HfO6Ti2 (P42/mnm, tetragonal) was studied in r2SCAN+rVV10, where its volume of the conventional unit cell (Z = 2) equals 198.4 Å³. cobalt ferrite (R3m, rhombohedral) was studied in r²SCAN, where its cell volume V (hexagonal axes, Z = 6) equals 436.0 Å³. Within r2SCAN+U, F7Fe5H3O3 (P1, triclinic) is found to have a cell volume of 191.2 Å³ and a number of atoms in the cell of 18. Al4GaN6Sc (P3m1, trigonal) was studied in PET-OMAD-S (machine-learned potential), where its unit cell volume equals 134.5 Å³ and its number of formula units Z equals 1. Within r²SCAN, Cs3NaTe4 (Immm, orthorhombic) is found to have a conventional cell volume of 798.4 Å³ and a number of formula units Z of 2. C2Cs2MgO6 (R-3m, rhombohedral) was studied in r2SCAN+rVV10, where its unit cell volume (hexagonal axes, 33 atoms) equals 491.0 Å³. Ba3LiN (P63/mmc, hexagonal) was studied in r2SCAN+rVV10, where its volume of the conventional unit cell equals 400.4 Å³ and its number of formula units Z equals 2. tellurium (Cmmm, orthorhombic) was studied in r2SCAN+D3(BJ) (remark: doubtful: the cell's symmetry or starting geometry may have kept it from a lower structure), where its volume of the conventional unit cell (2 atoms) equals 63.49 Å³ and its volume per atom equals 31.75 Å³. Within HSE06, TiZnGa (P63/mmc) is found to have a unit cell volume of 91.11 Å³ and a number of formula units Z of 2. Within PET-MAD-S 1.6 (machine-learned potential), BeP2Rb4 (R-3m, rhombohedral) is found to have a unit cell volume (hexagonal axes) of 752.5 Å³, a number of atoms in the cell of 21 and a volume per atom of 35.83 Å³. Within r2SCAN+rVV10, H2MgO4Si (P21/c, monoclinic) is found to have a cell volume V of 112.5 Å³ and a number of atoms in the cell of 16. Ir2MgO4 (Fd-3m, cubic) was studied in PET-OMAD-S (machine-learned potential), where its cell volume (Z = 8) equals 643.9 Å³. BiRaSr (I4/mmm, tetragonal) was studied in r2SCAN+rVV10, where its conventional cell volume (12 atoms) equals 529.3 Å³. Within HSE06, BaAgP (Cmcm) is found to have a unit-cell volume (12 atoms) of 314.2 Å³. C2S3SeTa4 (Pm, monoclinic) was studied in rVV10, where its conventional cell volume (10 atoms) equals 167.8 Å³. Within LDA, Pb2ScNbO6 (P4/mmm) is found to have a unit-cell volume of 130.7 Å³ and a number of atoms in the cell of 10. Within SevenNet-0 (machine-learned potential), ScGeTaO6 (P42nm) is found to have a unit cell volume (18 atoms) of 203.9 Å³ and a volume per atom of 11.33 Å³. Within PBEsol, SrMnOTe (Cmcm) is found to have a volume of the unit cell (Z = 4) of 357.9 Å³. CoMnNi (P3m1, trigonal) was studied in PBEsol, where its unit-cell volume equals 30.59 Å³ and its number of atoms in the cell equals 3. Within HSE06, Al7BaLa7Li16O32Si (I-4, tetragonal) is found to have a volume of the conventional unit cell (128 atoms) of 1452 Å³. Within MS1, In2Si2Y (I4/mmm, tetragonal) is found to have a unit cell volume (10 atoms) of 225.5 Å³. Within PBEsol, C2SiZr (R3m, rhombohedral) is found to have a conventional cell volume (hexagonal axes, Z = 3) of 157.5 Å³ and a volume per atom of 13.13 Å³. lanthanum diarsenide (P21/m, monoclinic) was studied in r²SCAN, where its unit cell volume equals 150.1 Å³ and its number of formula units Z equals 2. Pt3Si (Cmcm) was studied in r²SCAN, where its unit-cell volume (16 atoms) equals 246.7 Å³ and its volume per atom equals 15.42 Å³. Within SG4, AlHg3Sr2 (P-6m2, hexagonal) is found to have a unit cell volume (6 atoms) of 160.7 Å³. Within r²SCAN, BiIn2Te (R-3m, rhombohedral) is found to have a unit cell volume (hexagonal axes) of 364.3 Å³ and a number of formula units Z of 3. AlAsBN (P-6m2, hexagonal) was studied in PBE+D3, where its cell volume V equals 62.76 Å³ and its number of formula units Z equals 1. Within HSE06, CaO6SeSi (P312, trigonal) is found to have a unit-cell volume (9 atoms) of 98.50 Å³. AcN3W (Pca21, orthorhombic) was studied in HSE06, where its conventional cell volume equals 536.4 Å³ and its number of formula units Z equals 8. Within PBEsol, AuNiTe (P4/nmm, tetragonal) is found to have a unit-cell volume (Z = 2) of 107.8 Å³ and a volume per atom of 17.97 Å³. Within SOGGA, As3GaIn7Sb5 (P3m1, trigonal) is found to have a volume of the unit cell of 498.1 Å³ and a number of atoms in the cell of 16. Within r²SCAN, Mg4P3Rb (R-3m, rhombohedral) is found to have a unit cell volume (hexagonal axes, 24 atoms) of 575.8 Å³.